DFT results

According to HSEsol, Mg8Cd8Zn16GeTe31 (Cm) has a total spin moment of 0.00 μB per formula unit. According to r2SCAN+rVV10, SbTeS (P-1) has a total spin moment of 0.00 μB per formula unit. At the r2SCAN+U level, Fe5Cr(PO4)6 (C2/m) shows a total spin moment of 2.00 μB per formula unit. At the r²SCAN level, Mg3ScN3 (I4132) shows a total spin moment of 0.00 μB per formula unit.